First-principles data

Calculations on Ga2 Mo5 Ti1 [P-4m2, #115] with r2SCAN meta-GGA yield a modulus of rigidity of 110 GPa, a tensile modulus of 283 GPa, a Poisson's ratio σ of 0.29, a volumetric mass density of 9.14 g/cc, an incompressibility K of 222 GPa and an elastic anisotropy (universal index) of 0.22.
Calculations on K1 Na2 O4 P1 [Pna2$_1$, #33] with r2SCAN meta-GGA yield a modulus of rigidity of 21 GPa and a tensile modulus of 54.8 GPa.
Calculations on Ba2PtZn2 [C2/m] with r2SCAN meta-GGA yield a modulus of rigidity of 13.2 GPa, a tensile modulus of 34.7 GPa, a Poisson's ratio σ of 0.32, a volumetric mass density of 6.68 g/cc, an incompressibility K of 30.5 GPa and an elastic anisotropy (universal index) of 0.32.
Calculations on α″-Fe$_8$N with r2SCAN meta-GGA yield a modulus of rigidity of 84.3 GPa, a tensile modulus of 221 GPa, a Poisson's ratio σ of 0.31, a volumetric mass density of 7.58 g/cc, an incompressibility K of 196 GPa and an elastic anisotropy (universal index) of 0.27. Experimentally, it has a density of 7.5 g/cm³ (x-ray density).
Calculations on Cr12 P7 [P-6, #174] with r2SCAN meta-GGA yield a modulus of rigidity of 95.1 GPa, a tensile modulus of 217 GPa, a Poisson's ratio σ of 0.14, a volumetric mass density of 5.77 g/cc, an incompressibility K of 99.8 GPa and an elastic anisotropy (universal index) of 0.10.
With r²SCAN+rVV10, we obtain for Cl1 O3 Sb1 Te1 [Pnma, #62] a modulus of rigidity of 13.8 GPa, a tensile modulus of 36.5 GPa, a Poisson's ratio σ of 0.33, a volumetric mass density of 5.08 g/cc, an incompressibility K of 34.3 GPa and an elastic anisotropy (universal index) of 4.1.
Calculations on Sb1 Sn1 Te3 [P2$_1$/m, #11] with r2SCAN meta-GGA yield a modulus of rigidity of 9 GPa and a tensile modulus of 24 GPa.
With r2SCAN meta-GGA, we obtain for Ca2 O5 Te1 [C2/c, #15] a modulus of rigidity of 60.9 GPa, a tensile modulus of 154 GPa, a Poisson's ratio σ of 0.27, a volumetric mass density of 4.67 g/cc, an incompressibility K of 109 GPa and an elastic anisotropy (universal index) of 0.78.
Calculations on Hg1 Mo3 S6 [P6$_3$22, #182] with r²SCAN+rVV10 yield a modulus of rigidity of 20 GPa and a tensile modulus of 49 GPa.
Calculations on Mg4Ga5Al2 [P2/m] with r2SCAN meta-GGA yield a modulus of rigidity of 21.0 GPa, a tensile modulus of 56.4 GPa, a Poisson's ratio σ of 0.34, a volumetric mass density of 4.13 g/cc, an incompressibility K of 58.8 GPa and an elastic anisotropy (universal index) of 0.08.
With r²SCAN+rVV10, we obtain for Ba4 Bi3 K1 O1 [I4/mcm, #140] a modulus of rigidity of 18.0 GPa, a tensile modulus of 44.2 GPa, a Poisson's ratio σ of 0.23, a volumetric mass density of 6.06 g/cc, an incompressibility K of 27.0 GPa and an elastic anisotropy (universal index) of 0.09.
With r2SCAN meta-GGA, we obtain for Sm3Ru [Pnma] a modulus of rigidity of 20.6 GPa, a tensile modulus of 54.8 GPa, a Poisson's ratio σ of 0.33, a volumetric mass density of 8.15 g/cc, an incompressibility K of 53.7 GPa and an elastic anisotropy (universal index) of 0.47.
With r2SCAN meta-GGA, we obtain for Al1 F6 Ga1 [R-3, #148] a modulus of rigidity of 59.1 GPa, a tensile modulus of 123 GPa, a Poisson's ratio σ of 0.04, a volumetric mass density of 3.94 g/cc, an incompressibility K of 37.1 GPa and an elastic anisotropy (universal index) of 2.2.
With GGA-PBEsol, we obtain for In1 Ni3 [P6$_3$/mmc, #194] a modulus of rigidity of 63 GPa and a tensile modulus of 169 GPa.
Calculations on Cu1 Ho2 K1 Se4 [Cmcm, #63] with r2SCAN meta-GGA yield a modulus of rigidity of 29 GPa and a tensile modulus of 74 GPa.
With r2SCAN meta-GGA, we obtain for AlSbO4 [I-4] a modulus of rigidity of 13 GPa and a tensile modulus of 30 GPa.